{"compound": "Ti5ZnGa3", "space_group": "P63/mcm", "method": "r2SCAN", "Ga NQCC (absolute value) [MHz]": 21.9, "highest zero-field quadrupole resonance frequency of the Ga nuclei [MHz]": 11.0}
{"compound": "hexagonal AlN(11-20)/cubic Si(110)", "experimental value": "the interface of Si with AlN: valence band offset = 2.8 eV (in size, film, XPS), conduction band offset = 2.3 eV (AlN's edge is the higher, film, evaluated from XPS band alignment)", "method": "r2SCAN+rVV10 with HSE06 band edges", "Ev(AlN) - Ev(Si) [eV]": -2.83, "Ec(AlN) - Ec(Si) [eV]": 1.70}
{"compound": "Ga3InMg3", "space_group": "C2/m", "method": "r2SCAN", "imaginary dielectric function ε2 (interband only) at 3 eV": 14, "imaginary dielectric function ε2 (interband only) at 5 eV": 2.6}
{"compound": "MoSe2Te2W", "space_group": "P3m1", "method": "r2SCAN+rVV10", "E above hull [meV per atom]": 53, "atomisation energy per atom [eV atom⁻¹]": 4.54, "crystallographic density Dx [g/cm3]": 8.33, "formation energy per atom including spin-orbit coupling [eV atom⁻¹]": -0.391}
{"compound": "FeW3", "space_group": "Fm-3m", "method": "revTPSS", "remark": "not the ground state", "E_form [eV atom⁻¹]": 0.2}
{"compound": "NSc3Te3", "space_group": "P2_1/c", "method": "r2SCAN with spin–orbit coupling", "VB spin splitting [meV]": 0.00, "linear spin-splitting coefficient for holes [eV Å]": 0.00, "conduction-electron spin splitting [meV]": 0.00, "conduction-band spin-splitting coefficient α [eV Å]": 0.00}
{"compound": "Au5CuZn4", "space_group": "P4/mmm", "method": "r2SCAN", "real part of the relative permittivity at 633 nm": -14, "imaginary part of the relative permittivity at 633 nm": 6.6}
{"compound": "Mg7N16Ti9", "space_group": "R-3m", "method": "r2SCAN", "magnetization M [μB per atom]": 0.0}
{"compound": "PbPd5", "space_group": "R32", "method": "EAM (force field)", "lowest q = 0 optical phonon frequency ν_opt (minus sign if imaginary) [1/cm]": 37.11}
{"compound": "Sr3SiO", "space_group": "Pnma", "system": "holes", "method": "HSE06 with spin–orbit coupling", "Seebeck coefficient at 900 K and a carrier concentration of 1e+18 cm⁻³ [uV/K]": 354, "Seebeck coefficient at 900 K and a carrier concentration of 1e+19 cm⁻³ [uV/K]": 401, "Seebeck coefficient at 900 K and a carrier concentration of 1e+20 cm⁻³ [uV/K]": 216, "Seebeck coefficient at 900 K and a carrier concentration of 1e+21 cm⁻³ [uV/K]": 69}
{"compound": "Al2NiPt", "space_group": "Fm-3m", "method": "LDA", "atomic volume [Å^3/atom]": 13}
{"compound": "monobasic potassium phosphate (KH2PO4)", "space_group": "P-1", "method": "r2SCAN", "remark": "has imaginary modes", "largest imaginary phonon frequency [1/cm]": -518, "largest phonon frequency in the Brillouin zone [1/cm]": 3019, "highest long-wavelength LO phonon frequency ωLO [1/cm]": 3019}
{"compound": "O6SnSr2Zr", "space_group": "C2/m", "system": "neutral V_Sr, 30-atom supercell", "method": "HSE12s", "calculated max. energy gap near EF [eV]": 5.416, "calculated energy gap between occupied and unoccupied states [eV]": 0.294, "total spin moment ms of the cell [μB]": 2, "maximum site-projected spin moment [μB]": 0.407}
{"compound": "Ba3O5Sc2Te", "space_group": "P4/mmm", "method": "r2SCAN", "vibrational free energy at 50 K [meV per atom]": 45, "vibrational free energy at 100 K [meV per atom]": 42, "vibrational free energy at 200 K [meV per atom]": 26, "vibrational free energy at 298 K [meV per atom]": 1, "vibrational free energy at 600 K [meV per atom]": -116, "vibrational free energy at 1000 K [meV per atom]": -329}
{"compound": "Cs7Ni4F15", "space_group": "P21/c", "method": "HSE06", "calculated Eg [eV]": 6.2}
{"compound": "ScSrZn4", "space_group": "P6/mmm", "method": "r2SCAN", "Drude plasma energy ħΩ_p [eV]": 3.99, "√⟨v_F²⟩ [×10⁵ m/s]": 5.35, "interconnect figure of merit ρλ [×10⁻¹⁶ Ω m²]": 17.9, "lowest Drude plasma frequency [eV]": 2.52, "ωp,max [eV]": 4.55, "electrical resistivity times electron mean free path (ρ·λ) for transport along the best axis [×10⁻¹⁶ Ω m²]": 14.4}
{"compound": "Al3LaNi2", "space_group": "P6/mmm", "method": "r2SCAN", "rigidity modulus [GPa]": 64, "elastic modulus [GPa]": 161}
{"compound": "GdNiAl2", "space_group": "Cmcm", "method": "r2SCAN, quasi-harmonic to first order", "coefficient of linear thermal expansion parallel to c at 300 K from DFT with the r2SCAN functional [ppm/K]": 12.3}
{"compound": "F6K2Pa", "space_group": "P-62m", "method": "r2SCAN", "fluorine 2p occupation number per atom": 5.5, "DOS-weighted average of E − E_VBM over occupied F 2p states [eV]": -6.23}
{"compound": "PtSc2Y", "space_group": "Immm", "method": "r2SCAN", "Y 4d PDOS at EF (states/eV/Y atom)": 0.89, "Sc 3d PDOS at EF (states/eV/Sc atom)": 1.12, "Pt 5d PDOS at EF (states/eV/Pt atom)": 0.18}
{"compound": "GeO10Si3Sr2", "space_group": "P-1", "system": "lattice parameters set to Ca2Si3GeO10 values", "method": "HSE06", "calculated Eg [eV]": 6.4}
{"compound": "Ca4O10Zr3", "space_group": "I4/mmm", "system": "external pressure of 4 GPa", "method": "HSE06", "atomic volume [Å^3/atom]": 14}
{"compound": "AlGaS2Se", "space_group": "Cm", "system": "ε_[010] = -2.4%, uniaxial", "method": "evGW@r2SCAN", "calculated lowest direct bandgap [eV]": 3.701}
{"compound": "CdO8Pu2", "space_group": "C2/m", "method": "r2SCAN shifted to the HSE06 gap", "refractive index extrapolated to infinite wavelength": 2.33, "ε∞": 5.41, "index of refraction n for 589 nm light": 2.54, "Δn (long-wavelength limit)": 0.531, "Δn at 589 nm": 0.755, "absorption threshold for vertical transitions at α = 1 μm⁻¹ [eV]": 2.59}
{"compound": "AmCl4", "space_group": "P-1", "method": "r2SCAN+rVV10", "effective mass of holes at 20° to the c-axis [m0]": 2.9, "m*h (21° off [1−10]) [m0]": 4.8, "m*h (22° off [110]) [m0]": 6.6}
{"compound": "BaMg4AuZn2", "space_group": "R-3m", "method": "r2SCAN", "intensity reflection coefficient at 450 nm [%]": 73, "intensity reflection coefficient at 550 nm [%]": 74, "intensity reflection coefficient at 633 nm [%]": 68, "intensity reflection coefficient at 650 nm [%]": 67}
{"compound": "AlHfPdRh", "space_group": "F-43m", "method": "r2SCAN", "rigidity modulus [GPa]": 37.5, "elastic modulus [GPa]": 105, "Poisson ratio (ν)": 0.41, "crystallographic density Dx [g/cm3]": 10.9, "modulus of hydrostatic compression [GPa]": 186, "elastic anisotropy (universal index)": 2.3}
{"compound": "BaCu3O4", "space_group": "Cmmm", "method": "r2SCAN", "hole effective mass along [100] [m0]": 0.59, "mh* along b [m0]": 1.1}
{"compound": "BiC7S8Y16", "space_group": "P-1", "method": "HSE06", "magnetization M [μB per atom]": 0.0}
{"compound": "orthorhombic yttrium orthocobaltite", "system": "Y_i, Δμ from equilibrium with the host's decomposition products", "method": "r2SCAN with HSE06 band edges", "remark": "further charges may be stable", "defect formation energy at mid-gap [eV]": 8.43}
{"compound": "Bi4Cu3La3", "space_group": "I-43d", "system": "Cu_i, at the defect's most favorable μ limit", "method": "r2SCAN+rVV10 with HSE06 band edges", "E_form at the VBM (q = +1) [eV]": 1.12, "E_form at the VBM (q = 0) [eV]": 1.66}
{"compound": "Al4GaP5", "space_group": "Imm2", "method": "r2SCAN+D4", "E_form [eV atom⁻¹]": -0.7}